Pb₂O₃ (lead sesquioxide) (space group #14) by DFT (PBEsol) (remark: doubtful) -> mean electronic relative permittivity 7.601, long-wavelength refractive index (mean over directions) 2.757
MoYN₃ (space group #63) by DFT (PBEsol) (remark: doubtful) -> mean electronic relative permittivity 9.791, mean lattice thermal conductivity at 300 K 14.58 W/(m K), mean lattice thermal conductivity at 300 K with a single isotope of each element 14.82 W/(m K), long-wavelength refractive index (mean over directions) 3.129
MgPbP2O8 (space group C2/m) by DFT (PBEsol) (remark: doubtful) -> mean electronic relative permittivity 3.854, mean lattice thermal conductivity at 300 K 5.209 W/(m K), mean lattice thermal conductivity at 300 K with a single isotope of each element 5.228 W/(m K), long-wavelength refractive index (mean over directions) 1.963
GaIrZrMg (space group #216) by DFT (PBEsol) (remark: doubtful) -> mean electronic relative permittivity 20.07, long-wavelength refractive index (mean over directions) 4.480
PbHfO₃ (lead hafnate) (space group #46) by DFT (r2SCAN) -> mean electronic relative permittivity 5.195, long-wavelength refractive index (mean over directions) 2.279
AgCs₄I₃ (space group #65), pressurized to 8 GPa by DFT (r2SCAN) (remark: doubtful: two programs disagree under PBEsol) -> mean electronic relative permittivity 4.765, long-wavelength refractive index (mean over directions) 2.183
Zn6ZrO8 (space group Fm-3m) by DFT (PBEsol) (remark: doubtful) -> mean electronic relative permittivity 5.168, long-wavelength refractive index (mean over directions) 2.273
α-PbO2-type stannic oxide (space group #60) by BLYP (remark: doubtful) -> mean electronic relative permittivity 5.398, long-wavelength refractive index (mean over directions) 2.323; vs measured: SnO2 (P42/mnm): refractive index 2 (at 589 nm); SnO2 (rutile, P42/mnm): electronic permittivity 3.92 (low temperature)
MgCdHg2S4 (space group Pmm2) by DFT (PBEsol) (remark: doubtful) -> mean electronic relative permittivity 8.039, long-wavelength refractive index (mean over directions) 2.835
ZnCdMgSe₃ (space group #8) by DFT (r2SCAN) -> mean electronic relative permittivity 5.572, long-wavelength refractive index (mean over directions) 2.361
PbHf₃O₈ (space group #121) by AK13 -> mean electronic relative permittivity 5.076, long-wavelength refractive index (mean over directions) 2.253, birefringence (extraordinary less ordinary index) -0.136
LuCaNaH₆ (space group #174), biaxial ε∥ = -0.5%, (0001) plane by AK13 -> mean electronic relative permittivity 3.370, long-wavelength refractive index (mean over directions) 1.836, birefringence (extraordinary less ordinary index) 0.067
ZrMg₂S₂O₂ (space group #8) by r2SCAN+D3(BJ)-ATM -> mean electronic relative permittivity 4.475, long-wavelength refractive index (mean over directions) 2.115
CsRbZnTe (space group I-4m2) by r2SCAN+D3(BJ)-ATM -> mean electronic relative permittivity 5.751, long-wavelength refractive index (mean over directions) 2.398, birefringence (extraordinary less ordinary index) 0.000
AgFrO₂ (space group #63) by PBEsol+U -> mean electronic relative permittivity 4.148, long-wavelength refractive index (mean over directions) 2.037
Mg2SiGeO6 (space group C2/m) by r2SCAN+D3(BJ)-ATM -> mean electronic relative permittivity 3.411, long-wavelength refractive index (mean over directions) 1.847
AgCs₃F₄ (space group #71) by DFT (r2SCAN) -> mean electronic relative permittivity 2.470, long-wavelength refractive index (mean over directions) 1.572